According to r²SCAN, Ca2Rh3PdGa4 (space group P-4m2) has a volume-normalized absorption cross section of a small nanosphere in water (400–700 nm) of 22 μm²/μm³ and a volume-normalized absorption cross section of a small nanosphere in water (700–1350 nm) of 4.4 μm²/μm³.
At the r²SCAN level, Y3IrPd2In3 (space group P-62m) shows a volume-normalized absorption cross section of a small nanosphere in water (400–700 nm) of 18 μm²/μm³ and a volume-normalized absorption cross section of a small nanosphere in water (700–1350 nm) of 7.3 μm²/μm³.
According to r²SCAN, NiRhB (space group F-43m) has a volume-normalized absorption cross section of a small nanosphere in water (400–700 nm) of 20 μm²/μm³ and a volume-normalized absorption cross section of a small nanosphere in water (700–1350 nm) of 5.0 μm²/μm³.
At the r²SCAN level, Ca7In10 (space group R-3m) shows a volume-normalized absorption cross section of a small nanosphere in water (400–700 nm) of 17 μm²/μm³ and a volume-normalized absorption cross section of a small nanosphere in water (700–1350 nm) of 4.8 μm²/μm³.
At the r²SCAN level, CaY5Ru4 (space group P4/mmm) shows a volume-normalized absorption cross section of a small nanosphere in water (400–700 nm) of 22 μm²/μm³ and a volume-normalized absorption cross section of a small nanosphere in water (700–1350 nm) of 7.7 μm²/μm³.
At the r²SCAN level, CaRhGa6 (space group P4/mmm) shows a volume-normalized absorption cross section of a small nanosphere in water (400–700 nm) of 15 μm²/μm³ and a volume-normalized absorption cross section of a small nanosphere in water (700–1350 nm) of 5.3 μm²/μm³.
According to r²SCAN, SrCaRu2Si2 (space group P4mm) has a volume-normalized absorption cross section of a small nanosphere in water (400–700 nm) of 20 μm²/μm³ and a volume-normalized absorption cross section of a small nanosphere in water (700–1350 nm) of 7.3 μm²/μm³.
At the r²SCAN+rVV10 level, La4RhSe2S (space group P2/m) shows a volume-normalized absorption cross section of a small nanosphere in water (400–700 nm) of 15 μm²/μm³ and a volume-normalized absorption cross section of a small nanosphere in water (700–1350 nm) of 12 μm²/μm³.
According to r²SCAN, GdNi2B2C (space group I4/mmm) has a volume-normalized absorption cross section of a small nanosphere in water (400–700 nm) of 17 μm²/μm³ and a volume-normalized absorption cross section of a small nanosphere in water (700–1350 nm) of 7.3 μm²/μm³.
According to r²SCAN, Ca6PdPt2 (space group Immm) has a volume-normalized absorption cross section of a small nanosphere in water (400–700 nm) of 44 μm²/μm³ and a volume-normalized absorption cross section of a small nanosphere in water (700–1350 nm) of 4.6 μm²/μm³.
According to r²SCAN, Lu4Rh7Ge6 (space group Im-3m) has a volume-normalized absorption cross section of a small nanosphere in water (400–700 nm) of 13 μm²/μm³ and a volume-normalized absorption cross section of a small nanosphere in water (700–1350 nm) of 4.1 μm²/μm³.
At the r²SCAN level, Pd2GeSb (space group Pmc21) shows a volume-normalized absorption cross section of a small nanosphere in water (400–700 nm) of 17 μm²/μm³ and a volume-normalized absorption cross section of a small nanosphere in water (700–1350 nm) of 5.4 μm²/μm³.
At the r²SCAN level, NiRuGe4 (space group I4/mcm) shows a volume-normalized absorption cross section of a small nanosphere in water (400–700 nm) of 12 μm²/μm³ and a volume-normalized absorption cross section of a small nanosphere in water (700–1350 nm) of 5.9 μm²/μm³.
According to r²SCAN, SrPd2Al9 (space group P6/mmm) has a volume-normalized absorption cross section of a small nanosphere in water (400–700 nm) of 9.3 μm²/μm³ and a volume-normalized absorption cross section of a small nanosphere in water (700–1350 nm) of 4.0 μm²/μm³.
According to r²SCAN, LaCu2Ag (space group Cmcm) has a volume-normalized absorption cross section of a small nanosphere in water (400–700 nm) of 25 μm²/μm³ and a volume-normalized absorption cross section of a small nanosphere in water (700–1350 nm) of 4.6 μm²/μm³.
According to r²SCAN, Ca2Pd12P7 (space group P-3) has a volume-normalized absorption cross section of a small nanosphere in water (400–700 nm) of 22 μm²/μm³ and a volume-normalized absorption cross section of a small nanosphere in water (700–1350 nm) of 5.8 μm²/μm³.
According to r²SCAN, Pd3Sb (space group I4/mmm) has a volume-normalized absorption cross section of a small nanosphere in water (400–700 nm) of 16 μm²/μm³ and a volume-normalized absorption cross section of a small nanosphere in water (700–1350 nm) of 3.1 μm²/μm³.
At the r²SCAN level, Ti2MoNi9 (space group P4/mmm) shows a volume-normalized absorption cross section of a small nanosphere in water (400–700 nm) of 7.3 μm²/μm³ and a volume-normalized absorption cross section of a small nanosphere in water (700–1350 nm) of 2.2 μm²/μm³.
According to r²SCAN, Ca2Au6Zn9 (space group P6/mmm) has a volume-normalized absorption cross section of a small nanosphere in water (400–700 nm) of 24 μm²/μm³ and a volume-normalized absorption cross section of a small nanosphere in water (700–1350 nm) of 3.4 μm²/μm³.
According to r²SCAN, copper diselenide (CuSe2) (space group P6_3/mmc) has a volume-normalized absorption cross section of a small nanosphere in water (400–700 nm) of 28 μm²/μm³ and a volume-normalized absorption cross section of a small nanosphere in water (700–1350 nm) of 11 μm²/μm³.
According to r²SCAN, YPt4CuGa2 (space group R-3m) has a volume-normalized absorption cross section of a small nanosphere in water (400–700 nm) of 19 μm²/μm³ and a volume-normalized absorption cross section of a small nanosphere in water (700–1350 nm) of 4.0 μm²/μm³.
According to r²SCAN, Ag2SnBi (space group P4/mmm) has a volume-normalized absorption cross section of a small nanosphere in water (400–700 nm) of 14 μm²/μm³ and a volume-normalized absorption cross section of a small nanosphere in water (700–1350 nm) of 2.8 μm²/μm³.
At the r²SCAN level, LaCoRuGe2 (space group I-4m2) shows a volume-normalized absorption cross section of a small nanosphere in water (400–700 nm) of 16 μm²/μm³ and a volume-normalized absorption cross section of a small nanosphere in water (700–1350 nm) of 7.2 μm²/μm³.
According to r²SCAN, Y2PdZn16 (space group R3m) has a volume-normalized absorption cross section of a small nanosphere in water (400–700 nm) of 13 μm²/μm³ and a volume-normalized absorption cross section of a small nanosphere in water (700–1350 nm) of 4.6 μm²/μm³.
According to r²SCAN, Sc6Pd5Al (space group Cmmm) has a volume-normalized absorption cross section of a small nanosphere in water (400–700 nm) of 27 μm²/μm³ and a volume-normalized absorption cross section of a small nanosphere in water (700–1350 nm) of 7.7 μm²/μm³.
At the r²SCAN level, WNiIr2 (space group I4/mmm) shows a volume-normalized absorption cross section of a small nanosphere in water (400–700 nm) of 7.3 μm²/μm³ and a volume-normalized absorption cross section of a small nanosphere in water (700–1350 nm) of 4.3 μm²/μm³.
At the r²SCAN level, ScNiBN (space group P4/nmm) shows a volume-normalized absorption cross section of a small nanosphere in water (400–700 nm) of 17 μm²/μm³ and a volume-normalized absorption cross section of a small nanosphere in water (700–1350 nm) of 12 μm²/μm³.
At the r²SCAN level, WFe2Zn (space group Fm-3m) shows a volume-normalized absorption cross section of a small nanosphere in water (400–700 nm) of 9.8 μm²/μm³ and a volume-normalized absorption cross section of a small nanosphere in water (700–1350 nm) of 3.9 μm²/μm³.
At the r²SCAN level, ZrPt2Zn (space group Fm-3m) shows a volume-normalized absorption cross section of a small nanosphere in water (400–700 nm) of 23 μm²/μm³ and a volume-normalized absorption cross section of a small nanosphere in water (700–1350 nm) of 4.1 μm²/μm³.
At the r²SCAN level, InGaSn2 (space group P4/mmm) shows a volume-normalized absorption cross section of a small nanosphere in water (400–700 nm) of 4.3 μm²/μm³ and a volume-normalized absorption cross section of a small nanosphere in water (700–1350 nm) of 1.2 μm²/μm³.
According to r²SCAN, Y4BiN3 (space group P6_3/mmc) has a volume-normalized absorption cross section of a small nanosphere in water (400–700 nm) of 27 μm²/μm³ and a volume-normalized absorption cross section of a small nanosphere in water (700–1350 nm) of 9.6 μm²/μm³.
According to r²SCAN, Sr2Pd3AuAs4 (space group P-4m2) has a volume-normalized absorption cross section of a small nanosphere in water (400–700 nm) of 30 μm²/μm³ and a volume-normalized absorption cross section of a small nanosphere in water (700–1350 nm) of 5.6 μm²/μm³.